First-principles data

crystal; space group; system; functional; remark; result
orthorhombic SnSeS; Pmn21, No. 31; -; r2SCAN+rVV10; -; "5s-projected electron count per Sn site in the occupied bands 1.2; centroid of the occupied Sn 5s PDOS (E_VBM = 0) -7.58 eV; 5p-projected electron count per Sn site in the occupied bands 2.0; 4p-projected electron count per Se site in the occupied bands 4.4; centroid of the occupied Se 4p PDOS (E_VBM = 0) -1.91 eV; 3p-projected electron count per S site in the occupied bands 4.6"
monoclinic Sc3Pt2Ga4; C2/m, No. 12; -; r2SCAN meta-GGA; -; C46 -4.4 GPa
orthorhombic Sr2OBr2; Ibam, No. 72; P-for-O substitution, substituted fraction x = 1/6; mTASK; -; total spin magnetic moment of the cell 0.991 μ_B
orthorhombic Pd3Sn; Pmmn, No. 59; lattice parameters set to Cu3Sn values; HSE06 hybrid DFT; without LO-TO splitting; maximum zone-center phonon frequency (no LO-TO splitting) 273 cm-1
LaYNiRh; Amm2; -; r2SCAN meta-GGA; -; "CIE 1976 lightness 80; CIELAB a* (+ red, − green) -1; color parameter b* 2; C* value in CIELAB color space 2"
rhombohedral LaMgAu4In2; R-3m, No. 166; -; r2SCAN meta-GGA; -; "ε″ (interband, 0.5 eV) 79; ε″ (interband, 0.75 eV) 60; ε″ (interband, 1 eV) 46; ε″ (interband, 1.25 eV) 36; ε″ (interband, 1.5 eV) 24; ε″ (interband, 2 eV) 18"
Ag2CoGaF7 weberite; -; -; r2SCAN+U; -; "magnitude of the Ga quadrupole coupling constant 8.11 MHz; highest Ga NQR frequency 4.15 MHz"
orthorhombic Ba4MnTaO8; Cmmm, No. 65; -; r2SCAN+U; elastically unstable; "C44 41.5 GPa; C55 -5.2 GPa; C66 40.9 GPa"
orthorhombic Sr4AgAuN; Cmcm, No. 63; -; r2SCAN meta-GGA; -; "4d-projected electron count per Ag site in the occupied bands 9.9; occupied Ag 4d band center relative to the Fermi level -4.87 eV; 5d-projected electron count per Au site in the occupied bands 9.9; occupied Au 5d band center relative to the Fermi level -4.40 eV; 2p-projected electron count per N site in the occupied bands 4.9; occupied N 2p band center relative to the Fermi level -1.66 eV"
Ca3Ag2Ge2; Pbcm; -; HSE06 hybrid DFT; -; calculated electronic band gap 0.00 eV
tetragonal BaMg2ZnGa; I4mm, No. 107; -; r2SCAN meta-GGA; -; "⟨V_Bader⟩(Ba) 29.3 Å^3; ⟨V_Bader⟩(Mg) 10.6 Å^3; ⟨V_Bader⟩(Zn) 37.1 Å^3; ⟨V_Bader⟩(Ga) 41.7 Å^3"
tetragonal TiPt6Pd; P4/mmm, No. 123; -2% biaxial strain parallel to (001); MACE-MPA-0 (machine-learned potential); without LO-TO splitting; maximum zone-center phonon frequency (no LO-TO splitting) 201 cm-1
monoclinic CdSbP; C2, No. 5; Sb vacancy defect, optimal growth conditions for forming the defect; r2SCAN+rVV10 with HSE06 band edges; -; "E_form at the VBM (q = +1) 0.87 eV; E_form at the VBM (q = 0) 1.58 eV; E_form at the VBM (q = -1) 2.45 eV"
trigonal Hf4Si2CN; P-3m1, No. 164; -; GGA-PBEsol; -; formation energy -1.05 eV atom⁻¹
cubic CaPdAgIn; F-43m, No. 216; -; r2SCAN meta-GGA; -; "ε″ (interband, 0.5 eV) 29; ε″ (interband, 0.75 eV) 41; ε″ (interband, 1 eV) 23; ε″ (interband, 1.25 eV) 17; ε″ (interband, 1.5 eV) 17; ε″ (interband, 2 eV) 4.3"
cubic ordered CdTe0.875Se0.125; F-43m, No. 216; Se vacancy defect; HSE06 hybrid DFT; further charges may be stable; "(2+/0) thermodynamic transition level above the valence band edge 1.06 eV; (2+/0) thermodynamic transition level below the conduction band edge 0.35 eV"